Calculated properties

r²SCAN+rVV10 predicts that C5H8N2O5 (space group P-1) has a K/μ of 2.17, a v_l of 4.57 km/s, a transverse sound velocity of 2.44 km/s, a mean acoustic wave velocity of 2.72 km/s, a Debye temperature of 399 K and an amorphous limit of the lattice thermal conductivity of 1.3 W m⁻¹ K⁻¹.

r²SCAN+U+rVV10 predicts that triclinic NiRh2F12 (space group P-1, triclinic) has a K/μ of 1.56, a v_l of 3.56 km/s, a transverse sound velocity of 2.09 km/s, a mean acoustic wave velocity of 2.32 km/s, a Debye temperature of 301 K and an amorphous limit of the lattice thermal conductivity of 0.82 W m⁻¹ K⁻¹.

r²SCAN+U+rVV10 gives C14H28CoN2O12 (space group P-1) a K/μ of 2.22, a v_l of 4.65 km/s, a transverse sound velocity of 2.47 km/s, a mean acoustic wave velocity of 2.76 km/s, a Debye temperature of 405 K and an amorphous limit of the lattice thermal conductivity of 1.3 W m⁻¹ K⁻¹.

r2SCAN predicts that orthorhombic ordered Ag2Te0.5Se0.5 (space group Amm2, orthorhombic) (remark: metallic, and in good metals electrons carry most of the heat) has a K/μ of 4.71, a v_l of 3.00 km/s, a transverse sound velocity of 1.22 km/s, a mean acoustic wave velocity of 1.38 km/s, a Debye temperature of 145 K and an amorphous limit of the lattice thermal conductivity of 0.38 W m⁻¹ K⁻¹.